DFT results

We ran PET-OMat-S (machine-learned potential) on orthorhombic AlGaNAs (space group Pmm2) and found that its volume of the conventional unit cell is 66.29 Å³ and its number of atoms in the cell is 4.
When MoAl5 (space group P321) is calculated with GGA-PBEsol, the unit cell volume is 909.9 Å³ and the number of atoms in the cell is 60.
When zinc-blende beryllium monosulfide (space group F4̄3m) is calculated with r2SCAN+D4, the unit cell volume (Z = 4) is 114.2 Å³.
When orthorhombic Mn₂MoMgB₄ (space group Pmmm) is calculated with r²SCAN, the unit-cell volume is 76.56 Å³ and the number of formula units Z is 1.
We ran PBEsol+D3(BJ) on orthorhombic BaTeI (space group Immm) and found that its volume of the conventional unit cell (12 atoms) is 473.7 Å³.
We ran r2SCAN+D3(BJ) on ReMo3SSe7 (space group Pm) and found that its cell volume (Z = 1) is 241.0 Å³ and its volume per atom is 20.08 Å³.
We ran r²SCAN on orthorhombic BeZnGeO₄ (space group Pnma) and found that its cell volume (Z = 4) is 260.7 Å³.
We ran SCC-DFTB (tight binding) on C (space group Fd-3m) and found that its unit cell volume is 45.03 Å³ and its number of atoms in the cell is 8.
When TiNb2B4 (space group Immm) is calculated with rMS-RPBEl, the unit-cell volume is 143.2 Å³ and the number of formula units Z is 2.
When rhombohedral MgMnC₂N₄ (space group R3̄m) is calculated with r²SCAN, the volume of the conventional unit cell (hexagonal axes, Z = 3) is 267.1 Å³ and the volume per atom is 11.13 Å³.
We ran PBE+D3(BJ) on hexagonal Mo₃ReS₈ (space group P6̄m2) and found that its conventional cell volume (Z = 1) is 205.7 Å³ and its volume per atom is 17.14 Å³.
When tetragonal NbZrC₂ (space group I4₁/amd) is calculated with r²SCAN, the unit-cell volume is 193.3 Å³ and the number of formula units Z is 4.
When Ti2CN (space group P4/mmm) is calculated with GGA-PBE, the cell volume is 39.44 Å³ and the number of formula units Z is 1.
When rhombohedral Bi₂BaO₄ (space group R3̄m) is calculated with HSE06+D3, the unit cell volume (hexagonal axes) is 415.4 Å³ and the number of atoms in the cell is 21.
When Ti3GeO8 (space group P3m1) is calculated with MACE-MPA-0 (machine-learned potential), the unit cell volume (Z = 1) is 287.1 Å³.
When tetragonal Ru₂ZrGe₂ (space group I4/mmm) is calculated with MACE-MPA-0 (machine-learned potential), the unit cell volume is 171.0 Å³ and the number of atoms in the cell is 10.
When trigonal Co₈MoTaTi₂ (space group P3m1) is calculated with PET-OMat-S (machine-learned potential), the volume of the conventional unit cell is 146.9 Å³ and the number of formula units Z is 1.
We ran r²SCAN on double perovskite NbScCa₂O₆ and found that its volume of the conventional unit cell (20 atoms) is 243.6 Å³ and its volume per atom is 12.18 Å³.
When orthorhombic Ti₂ZrHfO₈ (space group Cmm2) is calculated with GGA-PBEsol, the unit cell volume is 274.6 Å³ and the number of formula units Z is 2.
We ran r²SCAN on tetragonal Ga₃Cu₂Mg (space group P4/mmm) and found that its unit cell volume (Z = 1) is 96.90 Å³ and its volume per atom is 16.15 Å³.
We ran r²SCAN on monoclinic IrBiO₄ (space group C2/c) and found that its volume of the conventional unit cell (Z = 4) is 295.7 Å³.
When orthorhombic Zn₃SSeTe (space group Imm2) is calculated with PET-OMat-S (machine-learned potential), the cell volume V is 291.7 Å³ and the number of atoms in the cell is 12.
When tetragonal Ag₂SrS₂ (space group I4₁/amd) is calculated with r²SCAN, the cell volume (20 atoms) is 477.6 Å³ and the volume per atom is 23.88 Å³.
We ran GGA-PBEsol on tetragonal Au₂Ti (space group I4/mmm) (remark: doubtful: it relaxed to a cell whose proportions differ from the given one's by over 8%) and found that its conventional cell volume is 98.67 Å³ and its number of atoms in the cell is 6.
We ran r²SCAN on tetragonal Sc₃Ge₂Se₃ (space group I4/mmm) and found that its cell volume V (Z = 2) is 330.6 Å³.
We ran SevenNet-0 (machine-learned potential) on eta-Sn₄Au (space group Ccce) and found that its unit cell volume (Z = 4) is 529.8 Å³.
When ThCr2Si2-type Co₂SrSi₂ is calculated with HSE, the conventional cell volume (Z = 2) is 163.2 Å³.
When tetragonal TlKCl₂ (space group P4/mmm) is calculated with r2SCAN+rVV10, the volume of the conventional unit cell (4 atoms) is 125.4 Å³.
We ran revPBE+D3(BJ) on B1 cadmium monosulfide and found that its cell volume V is 157.5 Å³ and its number of atoms in the cell is 8.
We ran r²SCAN on trigonal OsCrKO₆ (space group P312) (remark: not the ground state) and found that its cell volume V (Z = 1) is 132.1 Å³.
When Au2CdSiSe4 (space group I-4) is calculated with GGA-PBEsol, the cell volume (Z = 2) is 396.8 Å³.
We ran GGA-PBEsol on rhombohedral Sc₂MgO (space group R3m) and found that its cell volume (hexagonal axes, Z = 3) is 203.9 Å³ and its volume per atom is 16.99 Å³.